{"formula": "Pt5Cr", "sg": "Cm", "xc": "DFT-PBEsol", "volume of the conventional unit cell [Å³]": 175.5, "number of formula units Z": 2}
{"formula": "TiCaC", "sg": "P4/nmm", "xc": "DFT-r2SCAN", "volume of the conventional unit cell (Z = 26) [Å³]": 1596, "volume per atom [Å³]": 20.46}
{"formula": "Ga5ZnCo6", "sg": "Cmmm", "xc": "DFT-r2SCAN", "volume of the conventional unit cell (24 atoms) [Å³]": 279.8}
{"formula": "GaMo2Si", "sg": "P6_3/mmc", "xc": "PET-OMAD-S (machine-learned potential)", "volume of the conventional unit cell [Å³]": 126.3, "number of atoms in the cell": 8}
{"formula": "Mo2O5F2", "sg": "P1", "xc": "r²SCAN+U+rVV10", "volume of the conventional unit cell (36 atoms) [Å³]": 503.6}
{"formula": "Pa2K2Se5", "sg": "Cmce", "xc": "r²SCAN+rVV10", "volume of the conventional unit cell [Å³]": 992.9, "number of formula units Z": 4}
{"formula": "InNaP", "sg": "P-1", "xc": "DFT-HSE06", "volume of the conventional unit cell (6 atoms) [Å³]": 151.5}
{"formula": "Al2CuRu", "sg": "Cmmm", "xc": "GAM", "volume of the conventional unit cell [Å³]": 214.2, "number of atoms in the cell": 16}
{"formula": "Nb5Hf", "sg": "Cmmm", "xc": "DFT-r2SCAN", "volume of the conventional unit cell [Å³]": 223.7, "number of atoms in the cell": 12}
{"formula": "Al2NP", "sg": "P3m1", "xc": "DFT-r2SCAN", "volume of the conventional unit cell [Å³]": 119.7, "number of atoms in the cell": 8, "volume per atom [Å³]": 14.96}
{"formula": "PbAs2O6", "sg": "P-31m", "xc": "DFT-PBEsol", "volume of the conventional unit cell (Z = 1) [Å³]": 115.1}
{"formula": "Sn4Se3S5", "sg": "P3m1", "xc": "r²SCAN+rVV10", "volume of the conventional unit cell [Å³]": 291.6, "number of formula units Z": 1}